Computed values

Crystal; Symmetry; Functional; Result
monoclinic mercurous tungstate (Hg2WO4); P2/c; r2SCAN+rVV10; "unit-cell volume (Z = 2) 261.7 Å³; volume per atom 18.69 Å³"
AlF2; Imma; DFT-r2SCAN; volume of the conventional unit cell (Z = 8) 327.8 Å³
tetragonal SrAc2H4S2; I4/mmm; DFT-r2SCAN; "conventional cell volume 345.4 Å³; number of formula units Z 2"
cubic titanium carbide; -; DFT-PBEsol; "conventional cell volume 79.10 Å³; number of formula units Z 4; volume per atom 9.888 Å³"
rhombohedral BaNb3O6; R3m; PET-OMat-S (machine-learned potential); unit cell volume (hexagonal axes, 30 atoms) 389.8 Å³
zinc blende gallium antimonide; F-43m; DFT-PBE; "unit cell volume 239.9 Å³; number of atoms in the cell 8"
orthorhombic LaMnSbO6; Pna21; DFT-r2SCAN; unit cell volume (36 atoms) 437.0 Å³
rhombohedral NaGaGeSi2As2; R3m; r2SCAN+rVV10; "unit-cell volume (hexagonal axes) 484.3 Å³; number of atoms in the cell 21"